Computed values

| crystal | symmetry | functional | remark | result |
|---|---|---|---|---|
| alpha-Ti | P63/mmc | revPBE | - | volume of the unit cell 35.48 Å³; number of atoms in the cell 2 |
| Mn2Sb | P4/nmm | r2SCAN | not the ground state; doubtful | volume of the unit cell (Z = 2) 110.6 Å³ |
| orthorhombic InGaNSb | #25 | PBE | - | volume of the unit cell (4 atoms) 87.16 Å³ |
| orthorhombic BiCuPtS3 | #19 | r2SCAN+rVV10 | - | volume of the unit cell 476.2 Å³; number of formula units Z 4 |
| orthorhombic CuPd5P2As2 | #42 | PET-OMat-S (machine-learned potential) | - | volume of the unit cell (Z = 4) 727.1 Å³; volume per atom 18.18 Å³ |
| tetragonal B2AsSb | #115 | r2SCAN | - | volume of the unit cell 63.52 Å³; number of formula units Z 1 |
| tetragonal AuCu2Al | #123 | r2SCAN | - | volume of the unit cell (4 atoms) 54.69 Å³ |
| orthorhombic ZnHfO3 | #29 | r2SCAN | - | volume of the unit cell (80 atoms) 908.8 Å³ |